Computed values

According to r2SCAN+rVV10 with HSE06 band edges, an Ac-on-Rb antisite defect (AcRb) in monoclinic BiAc2Rb3S6 (No. 12) (at (0, 0.33, 0), Wyckoff 4g, synthesis conditions most conducive to this defect) (remark: further charges may be stable) has a formation energy with Fermi level in mid gap of 0.93 eV.

At the r2SCAN with HSE06 band edges level, O on P's site in BaSi7P10 (P1) (site 1a at 0.54 0.17 0.91, in the growth that favours it most) shows a formation energy with Fermi level in mid gap of 0.54 eV.

According to r2SCAN with HSE06 band edges, Be on Ga's site in CuBeGaSe3 (Cm) (in the growth that favours it most) has a formation energy with Fermi level in mid gap of -0.43 eV.

According to r2SCAN with HSE06 band edges, a Sb dopant on a Ge site (SbGe) in tetragonal AlCuGeS4 (No. 82) (under the most favorable growth conditions for the defect) has a formation energy with Fermi level in mid gap of 1.31 eV.

At the r2SCAN with HSE06 band edges level, As on O's site in cubic Sc2O3 (Ia-3) (in the growth that favours it most) (remark: further charges may be stable) shows a formation energy with Fermi level in mid gap of 4.08 eV.

At the r2SCAN with HSE06 band edges level, a Li dopant on a Sr site (LiSr) in triclinic Y2SrSi3O10 (No. 2) (under the most favorable growth conditions for the defect) (remark: further charges may be stable) shows a formation energy with Fermi level in mid gap of 0.28 eV.

At the r2SCAN with HSE06 band edges level, a F dopant on an O site (FO) in orthorhombic GaLaOS2 (No. 57) (under the most favorable growth conditions for the defect) shows a formation energy with Fermi level in mid gap of 1.50 eV.

At the r2SCAN with HSE06 band edges level, a S dopant on a N site (SN) in sinoite (disilicon dinitride oxide) (under the most favorable growth conditions for the defect) shows a formation energy with Fermi level in mid gap of 2.65 eV.

At the r2SCAN+rVV10 with HSE06 band edges level, H at an interstitial site (H(i)) in 2H-tungsten(IV) sulfide (under the most favorable growth conditions for the defect) shows a formation energy with Fermi level in mid gap of 2.38 eV.

At the r2SCAN with HSE06 band edges level, a S dopant on a P site (SP) in orthorhombic AlSiP3 (No. 62) (4c site (0.11, 0.25, 0.09), most favorable growth conditions for this defect) shows a formation energy with Fermi level in mid gap of 0.66 eV.

At the r2SCAN+rVV10 with HSE06 band edges level, a missing Bi atom (VBi) in monoclinic Bi3LaTe6 (No. 11) (crystallographic site 2e at (0.6, 0.25, 0.15), synthesis conditions most favoring the defect) shows a formation energy with Fermi level in mid gap of 0.87 eV.

According to r2SCAN with HSE06 band edges, a missing Sn atom (VSn) in orthorhombic SnGeO4 (No. 65) (under the most favorable growth conditions for the defect) has a formation energy with Fermi level in mid gap of 7.57 eV.